First-principles data

Compound	Space group	Case	Method	Remark	Result
cubic SiC2N4(100) (distorted by relaxation)/hexagonal WN(10-10) interface	-	-	r²SCAN+rVV10	an idealized interface; this method failed its lab check	high-frequency (clamped-ion) inverse interface capacitance -1.6 m²/F; EOT adder in the frozen-ion approximation -0.6 Å
BaSi7P10	P1	(001) surface, ending in half a plane of P over P and Ba and, on the other side, ending in half a plane of P over Si	r2SCAN	-	average surface energy 0.77 J/m2; mean tensile surface stress τ (in-plane average) 0.8 N/m
BaHf(PO4)2	C2/m	-	r2SCAN	-	shear modulus μ 38.0 GPa; Young's modulus E 95.1 GPa; ν 0.25; mass density 4.70 g/cm3; bulk modulus 54.3 GPa; universal anisotropic index 1.1
La6Al2O	Fm-3m	-0.75% uniaxial strain along [110]	HISS	-	mean atomic volume 29.4 A^3/atom
Mg4CdS5	I-4m2	mobile electrons	r²SCAN + spin-orbit coupling	-	Seebeck coefficient at 300 K and a carrier concentration of 1e+18 cm⁻³ -335 μV/K; Seebeck coefficient at 300 K and a carrier concentration of 1e+19 cm⁻³ -153 μV/K; Seebeck coefficient at 300 K and a carrier concentration of 1e+20 cm⁻³ -41 μV/K
MgRuRhGe	F-43m	-	r2SCAN	-	mean atomic volume 13.8 A^3/atom
InSiS3	R-3	-	a search for surface states (r²SCAN+rVV10)	-	computed total in-gap energy width of surface states 0.00 eV; computed in-gap extent of occupied surface states above the bulk VBM 0.00 eV; computed in-gap extent of unoccupied surface states below the bulk CBM 0.00 eV
Mn2AlO4	Pnma	-	r²SCAN+U	-	Néel temperature 87 K; mean-field ordering temperature 149 K; Curie-Weiss temperature θ_CW 107 K; spin wave (SW) bandwidth W_SW 35 meV; max. magnon speed 1.1 km s⁻¹; slowest magnon speed 0.41 km s⁻¹